Computed values

formula & symmetry & case & theory & remark & formation energy with Fermi level in mid gap [eV] \\
\hline
stannite ZnCu₂SiTe₄ & I-42m & F replacing Te, at the allowed chemical potentials that minimize its formation energy & r²SCAN+rVV10 with HSE06 band edges & - & 2.22 \\
K2GeAs2 & Ibam & Ge on As's site, in the growth that favours it most & r²SCAN+rVV10 with HSE06 band edges & - & 0.66 \\
C₂₈H₂₂N₂O₁₈Sm₂ & P-1 & H vacancy defect, 2i site at (0.43, 0.39, 0.93), in equilibrium with the host's decomposition products & r²SCAN+rVV10 with HSE06 band edges & - & 2.22 \\
MgCN₂ (magnesium carbodiimide) & R-3m & Zn replacing Mg, at the allowed chemical potentials that minimize its formation energy & r²SCAN with HSE06 band edges & - & 1.75 \\
PtCs₂C₂ & P-3m1 & B replacing C, at the allowed chemical potentials that minimize its formation energy & r²SCAN with HSE06 band edges & further charges may be stable & 1.50 \\
Bi₂Ti₂O₇ (bismuth pyrotitanate) & C2/m & Pb replacing Bi, at the allowed chemical potentials that minimize its formation energy & r²SCAN with HSE06 band edges & - & 0.05 \\
Cu₂SrO₂ & I4₁/amd & Sr vacancy defect, at the allowed chemical potentials that minimize its formation energy & r²SCAN with HSE06 band edges & further charges may be stable & -0.39 \\
Ca2TiSnSi2O10 & P-1 & Ca vacancy, in the growth that favours it most & r²SCAN with HSE06 band edges & - & 1.88 \\